| compound | symmetry | method | E_f [eV per atom] |
|---|---|---|---|
| monoclinic SnBeSiO5 | #11 | r2SCAN | -2.44 |